{"formula": "NiO6RuSr", "sg": "#149", "xc": "r2SCAN", "conventional cell volume [Å³]": 116.2, "number of formula units Z": 1}
{"formula": "ClTl", "sg": "#198", "xc": "r2SCAN+rVV10", "conventional cell volume [Å³]": 238.8, "number of atoms in the cell": 8}